DFT results

revTPSS run on orthorhombic calcium dihydride finished: unit cell volume = 140.0 Å³, number of atoms in the cell = 12, volume per atom = 11.67 Å³
r2SCAN run on Y4SiGeTe2 in Cmmm finished: cell volume V = 437.5 Å³, number of formula units Z = 2